Pd2Ni(1 0 0) slab (C2/m), 9.8 Å slab | DFT (PBEsol) | specific surface energy 2.06 J/m²